Computed values

Within r2SCAN+U, CoLuO₃ perovskite is found to have a mass density of 9.41 g/cm³.
Fe₃Ta₂Zr (P4/mmm, no. 123) was studied in SCAN, where its average DOS within approximately ±0.2 eV of the Fermi level equals 0.559 states/eV per atom, its spin polarization P close to the Fermi level equals 50.83 % and its highest spin moment of any atom equals 1.304 μB.
CaHgSn (P63mc) was studied in DFT-r2SCAN, where its occupation n_5d per Hg atom equals 9.9, its E_F-referenced center of mass of the occupied Hg 5d partial DOS equals -8.36 eV, its occupation n_5s per Sn atom equals 1.7, its E_F-referenced center of mass of the occupied Sn 5s partial DOS equals -8.00 eV, its occupation n_5p per Sn atom equals 4.0 and its E_F-referenced center of mass of the occupied Sn 5p partial DOS equals -2.76 eV.
ZnCuBaGe₂ (I4̄m2, no. 119) was studied in optB88-vdW, where its formation energy from the elements equals -0.4 eV atom⁻¹.
BaSnBr6 (C2/m) was studied in r2SCAN+rVV10, where its electron effective mass m_e* at 7° to [101] equals 0.19 mₑ, its electron m* (∥ b) equals 0.33 mₑ and its electron effective mass m_e* at 8° to [101̄] equals 0.41 mₑ.
Within DFT-r2SCAN, RuMnYP₂ (I4̄m2, no. 119) is found to have a mean Mn spin magnetic moment including the spin polarization it induces of 3.44 μB.
Within DFT-r2SCAN, Mg₄Na₂Cs₂Sb₃As (I4mm, no. 107) is found to have a bulk elastic modulus of 18 GPa.
PtTe₂ (P3̄m1, no. 164) was studied in r2SCAN+D4, where its exfoliation energy per unit area equals 23.2 meV/Å^2 and its E_exf (no vdW term) equals 5.98 meV/Å^2.